First-principles data

Crystal & Symmetry & System & Functional & Result \\
\hline
AgMg4Ti5O16 & P1, #1 & - & r2SCAN meta-GGA & mass density 4.03 g/cm^3; formation energy with respect to competing phases 108 meV per atom; cohesive energy of the solid 5.81 eV atom⁻¹ \\
Sr2AuGa4Ge3 & P-4m2, #115 & neutral interstitial Xe (Xe_i), periodic cell with 40 atoms & r2SCAN meta-GGA & average DOS within approximately ±0.4 eV of the Fermi level 0.274 states/eV per atom \\
AgBiOS & Pcca, #54 & - & r2SCAN meta-GGA & E_hull 0.0 meV per atom; cohesive energy of the solid 3.46 eV atom⁻¹; mass density 8.35 g/cm^3; formation energy per atom including spin-orbit coupling -0.604 eV atom⁻¹ \\
SrSc2F8 & C2/m, #12 & - & r2SCAN meta-GGA & volume per atom 12 Å³/atom \\